Computed values

Crystal & Space group & Method & Volume-normalized absorption cross section of a small nanosphere in water (400–700 nm) [μm²/μm³] & Volume-normalized absorption cross section of a small nanosphere in water (700–1350 nm) [μm²/μm³] \\
\hline
Pd$_{8}$Ag$_{2}$Al & C2/m, no. 12 & DFT-r2SCAN & 18 & 4.1 \\
Y$_{3}$GaAl$_{2}$ & P$\bar{3}$m1, no. 164 & DFT-r2SCAN & 12 & 2.7 \\
NbNiRuZn & F$\bar{4}$3m, no. 216 & DFT-r2SCAN & 8.7 & 3.2 \\
Ag$_{2}$ZnGa$_{3}$ & Pmm2, no. 25 & DFT-r2SCAN & 7.2 & 1.6 \\